PdVF5 (P4_2/mnm, #136) by r2SCAN+U => largest altermagnetic splitting 0.13 eV, mean altermagnetic splitting 0.040 eV, lead of the best altermagnetic order over the best other 0.6 meV per magnetic atom
BaFe2O3 (I4_1/amd, #141) by r²SCAN => largest altermagnetic splitting 0.61 eV, mean altermagnetic splitting 0.153 eV, lead of the best altermagnetic order over the best other 19.8 meV per magnetic atom
BFO (Cc, #9) by r²SCAN => largest altermagnetic splitting 0.13 eV, mean altermagnetic splitting 0.030 eV, lead of the best altermagnetic order over the best other 14.4 meV per magnetic atom